Computed values

With RPBE, we obtain for the (001) facet of CePt2In6Sn (I4/mmm) a surface energy of 0.65 J m⁻².
With PET-OMat-S (machine-learned potential), we obtain for SrAl2O4 (C2) (+0.75% biaxial strain in the (010) plane) a strain energy of 0.704 meV/atom and an avg. in-plane stress (+ = tension) of 1.056 GPa.
Calculations on the Nb (110)–Sc2O3 (110) (bixbyite type) interface with r2SCAN+rVV10 (remark: this method failed a lab check: a work of adhesion's change between two substrates) yield a work of separation of 1.71 J m⁻², a min(W_sep, 2γ_metal) of 1.71 J m⁻² and a contact angle of 108 degrees.
Calculations on a pair made of S at the O position and a Ga vacancy defect in beta-Ga2O3 (C2/m) with r²SCAN (remark: S_O–v_Ga(+3) can rearrange into a lower defect; S_O–v_Ga can rearrange into a lower defect; v_Ga(+1) can rearrange into a lower defect; the host may rearrange around v_Ga(+1); v_Ga can rearrange into a lower defect) yield a binding energy Eb (S(O)^{+2} + v(Ga)^{+1} ⇌ (S(O)–v(Ga))^{+3}, energy cost of separating the pair) of 6.85 eV.
With PET-OMat-S (machine-learned potential), we obtain for BaCaPd (P21/m) (at the lattice parameters of BaCaNi) a lowest zone-center optical phonon frequency (negative if imaginary) of 63.35 cm⁻¹.
Calculations on BaAmCl6 (R-3) with r2SCAN+rVV10 yield a volume per atom of 31.6 A^3/atom.
Calculations on Rb2AgRhH6 (P-3m1) (biaxially strained by -4.5% in the (0001) plane) with GGA-PBEsol yield a lowest zone-center optical phonon frequency (negative if imaginary) of 40.50 cm⁻¹, a mean high-frequency relative permittivity of 3.996, a directionally averaged long-wavelength refractive index of 1.999 and a ne − no of 0.482.
Calculations on V3CuN (Pm-3m) with DFT-LDA yield a density of electronic states g(E) within roughly 0.2 eV on either side of the Fermi level of 1.053 states/eV per atom.
Calculations on Y2AlGe (Amm2) with r²SCAN yield a stiffness coefficient c44 of 50.8 GPa, a stiffness coefficient c55 of 45.8 GPa and a stiffness coefficient c66 of 83.7 GPa.
With r²SCAN, we obtain for Sr6Ca7 (R-3m) a resistivity–mean free path product along the worst axis of 96.0 ×10⁻¹⁶ Ω m² and a spin polarisation of the current of 16 %.
Calculations on Li2ZnNb4O12 (P1) with r²SCAN yield a ρ_calc of 4.94 g/cm³, a ΔE vs. competing phases of 34 meV/atom and a cohesive energy of 6.09 eV per atom.
With r²SCAN, we obtain for CaCu2F6 (C2/m) a G-modulus of 19.9 GPa, a Young's modulus (Y) of 53.3 GPa, a Poisson's ratio of 0.34, a ρ_calc of 3.85 g/cm³, a bulk modulus of elasticity of 52.4 GPa and a universal anisotropy index (5G_V/GR + KV/KR − 6) of 5.8.
Calculations on the (10-10) facet of Cu2Si (P-62m) (film thickness 4.0 Å) with HISS (remark: doubtful: it includes the strain energy of another functional's geometry) yield a surface energy of 1.20 J m⁻².
With r²SCAN, we obtain for neutral interstitial H in Ca2MnNi4As3 (P-4m2) (supercell of 30 atoms) (remark: not the ground state) a density of electronic states g(E) within roughly 0.4 eV on either side of the Fermi level of 0.582 states/eV per atom, a near-EF spin polarization of 4.82 %, a M_tot per cell of 11.84 μB and a max. atomic spin moment ms of 3.879 μB.
With r2SCAN+rVV10, we obtain for BaAu2Te2 (I41/amd) an electric field gradient Vzz at Ba of 4.74 ×10²¹ V/m², an asymmetry parameter of the electric field gradient at Ba of 0.00, an absolute value of eQV_zz/h at the barium nucleus of 27.1 MHz, a Ba NQR frequency ν_NQR (highest line) of 13.5 MHz, an electric field gradient Vzz at Te of -29.5 ×10²¹ V/m² and an asymmetry parameter of the electric field gradient at Te of 0.06.
Calculations on Sc3GaB4 (Pmmm) with r²SCAN yield an imaginary dielectric function ε2 (interband only) at 3 eV of 12 and an imaginary dielectric function ε2 (interband only) at 5 eV of 9.5.
With r2SCAN+rVV10, we obtain for tetragonal WB (001) grown on B1 NdSb (100) a work of separation of 2.09 J m⁻², a shortest interatomic distance across the interface of 2.68 Å and a work function difference (film minus the substrate) of 0.697 eV.
Calculations on hexagonal ZrB2 (10-11) grown on rhombohedral CuGaO2 (01-12) with r2SCAN+rVV10 (remark: this method failed a lab check: work of separation) yield a work of separation of 1.65 J m⁻².
With GGA-PBEsol, we obtain for a neutral Ir vacancy defect in ZrIrCo4 (F-43m) (24 atoms per supercell, pure elements as reference) an E_form of 2.87 eV.
Calculations on K2S2O7 (C2/c) with r²SCAN yield a K/G of 2.12, a longitudinal wave velocity of 4.11 km s⁻¹, a transverse elastic wave velocity vt of 2.21 km s⁻¹, an average sound speed v_avg of 2.47 km s⁻¹, a Debye temperature of 299 K and a theoretical minimum κL of 0.78 W m⁻¹ K⁻¹.
Calculations on LaMgRh (Pnma) with r²SCAN yield a volume per atom of 22.6 A^3/atom.
Calculations on Ti5Rh6Al (Immm) with r²SCAN yield a logarithmic derivative of the magnetic moment with respect to volume of 1.14 and a bulk modulus of elasticity of 207 GPa.
With r²SCAN, we obtain for Y3Ni7Si4 (C2/m) an yttrium 4d occupation number per atom of 2.3, a mean energy of the filled yttrium 4d states measured from the Fermi level of -2.89 eV, a nickel 3d occupation number per atom of 8.9, a mean energy of the filled nickel 3d states measured from the Fermi level of -2.11 eV, a silicon 3p occupation number per atom of 3.1 and a mean energy of the filled silicon 3p states measured from the Fermi level of -3.50 eV.
Calculations on CuZn6Ga (P4/mmm) with r²SCAN yield a reflectance (λ = 450 nm) of 75 %, a reflectance (λ = 550 nm) of 87 %, a reflectance (λ = 633 nm) of 92 % and a reflectance (λ = 650 nm) of 92 %.